r²SCAN run on monoclinic La₃PtRh in No. 11 finished: permittivity at 633 nm (ε1) = -2.3, permittivity at 633 nm (ε2) = 16
r²SCAN run on orthorhombic B₄HfV in No. 71 finished: permittivity at 633 nm (ε1) = 0.16, permittivity at 633 nm (ε2) = 19
r²SCAN run on C15 Co₂Ti in No. 227 finished: permittivity at 633 nm (ε1) = -7.6, permittivity at 633 nm (ε2) = 25
r²SCAN run on tetragonal AcNPRu in No. 129 finished: permittivity at 633 nm (ε1) = 8.0, permittivity at 633 nm (ε2) = 5.8
r²SCAN run on cubic HfRhRuTi in No. 216 finished: permittivity at 633 nm (ε1) = 2.2, permittivity at 633 nm (ε2) = 15
r²SCAN run on tetragonal Nb₉Ni₄Si in No. 140 finished: permittivity at 633 nm (ε1) = -5.3, permittivity at 633 nm (ε2) = 31
r²SCAN run on tetragonal Ga₃Ru₄Ta in No. 139 finished: permittivity at 633 nm (ε1) = 12, permittivity at 633 nm (ε2) = 17
r²SCAN run on monoclinic Ga₁₁RhSr in No. 12 finished: permittivity at 633 nm (ε1) = -19, permittivity at 633 nm (ε2) = 32